Computed values

r2SCAN predicts that AgAuZn5 intermetallic (space group P4/mmm, no. 123) has a unit cell volume of 112.8 Å³ and a number of atoms in the cell of 7. GFN1-xTB (tight binding) predicts that ordered AlP0.5As0.5 (space group Cm, no. 8) has a unit-cell volume (16 atoms) of 343.1 Å³. LDA gives CuCd2GaTe4 (copper cadmium gallium telluride) (space group I-42m, no. 121) a unit cell volume of 471.3 Å³ and a number of atoms in the cell of 16. r2SCAN gives CaNi7O12 (calcium nickel oxide) (space group Im-3, no. 204) a cell volume of 360.4 Å³ and a number of formula units Z of 2. PBE gives half-Heusler BiPtLu a conventional cell volume of 296.4 Å³, a number of atoms in the cell of 12 and a volume per atom of 24.70 Å³. r2SCAN predicts that Y2AgCd intermetallic (space group P4/mmm, no. 123) has a cell volume V (4 atoms) of 99.75 Å³. PBE gives AgKCsSbCl6 (space group F-43m, no. 216) a unit cell volume (Z = 4) of 1247 Å³. PET-MAD-S 1.6 (machine-learned potential) gives Pb3SnS2SeTe (space group I4mm, no. 107) a conventional cell volume (32 atoms) of 944.6 Å³. WC gives body-centered tetragonal indium a volume of the conventional unit cell of 51.44 Å³ and a number of atoms in the cell of 2. PBEsol predicts that Ga4NAs2P (space group P3m1, no. 156) has a unit cell volume (Z = 1) of 152.5 Å³. HSE06 predicts that Li3CuI4 (lithium copper iodide) (space group Amm2, no. 38) has a cell volume V (Z = 2) of 503.5 Å³. SevenNet-l3i5 (machine-learned potential) predicts that WMoTi2CN (space group Imm2, no. 44) has a unit cell volume (Z = 2) of 150.3 Å³. r2SCAN predicts that AgBBr4 (space group I-4, no. 82) has a volume of the unit cell (12 atoms) of 354.6 Å³. r2SCAN predicts that TiTaNb intermetallic (space group Pnma, no. 62) has a conventional cell volume of 212.8 Å³ and a number of formula units Z of 4. HSE06 gives ordered Cd0.375Hg0.625S0.75Se0.25 (space group P3m1, no. 156) a cell volume V of 427.4 Å³ and a number of atoms in the cell of 16. PBEsol gives manganese(II) oxide (MnO) (space group P6_3mc, no. 186) (remark: not the ground state) a unit cell volume (Z = 4) of 106.0 Å³ and a volume per atom of 13.25 Å³.